r²SCAN gives Zn2Mo3O8 in P63mc a dimensionless Fröhlich hole–LO-phonon coupling strength of 5.4. r²SCAN gives cubic copper nitride a dimensionless Fröhlich hole–LO-phonon coupling strength of 0.020 and a Frohlich parameter (electron) of 0.014. r²SCAN gives YCuOSe in P4/nmm a dimensionless Fröhlich hole–LO-phonon coupling strength of 1.9 and a Frohlich parameter (electron) of 0.97.